First-principles data

Q: What does DFT (PBEsol) give for Nb₅Ru [#123]?
A: The electronic DOS in a window of about ±0.2 eV centered on the Fermi energy is 0.728 states/eV per atom.